## strontium zinc oxide (SrZnO2) [P4/mmm, no. 123]
r2SCAN meta-GGA results
unit cell volume (Z = 1): 55.08 Å³

## H4O4Si2Zr [P-4m2, no. 115]
r2SCAN+D4 results
unit cell volume: 165.6 Å³
number of atoms in the cell: 11

## C2MoNTi2 [P63/mmc, no. 194]
r2SCAN meta-GGA results
unit cell volume: 118.8 Å³
number of atoms in the cell: 12

## Al2CuTi [P4/mmm, no. 123]
r2SCAN meta-GGA results
unit cell volume: 57.82 Å³
number of atoms in the cell: 4
volume per atom: 14.45 Å³